First-principles data

Sc2CuGa3 (space group P3m1)
functional: SOGGA
unit cell volume (6 atoms): 99.96 Å³

Al2O3 (space group R3m)
functional: PET-OMAD-S (machine-learned potential)
cell volume V (hexagonal axes, 15 atoms): 136.9 Å³

La2YTa3O12 (space group C2/c)
functional: HSEsol
cell volume V: 928.8 Å³
number of atoms in the cell: 72

cubic perovskite BaTiO3
functional: DFT (LDA)
unit cell volume: 61.45 Å³
number of atoms in the cell: 5
volume per atom: 12.29 Å³

RbLuHf2O6 (space group P-3m1)
functional: r2SCAN+rVV10
cell volume V: 131.4 Å³
number of atoms in the cell: 10

BaBiO2I (space group P4/mmm)
functional: r2SCAN+rVV10
unit cell volume (10 atoms): 240.3 Å³

TlYS2 (space group R-3m)
functional: r2SCAN+rVV10
cell volume (hexagonal axes): 309.1 Å³
number of atoms in the cell: 12

LaAgCuAl3 (space group P-6m2)
functional: DFT (r2SCAN)
cell volume: 112.4 Å³
number of formula units Z: 1